Calculated properties

According to HSE06+D3(BJ), BiIn2Sb3Te9 (P1) has a mean density of states in a window of roughly ±0.4 eV centred on EF of 0.126 states/eV per atom.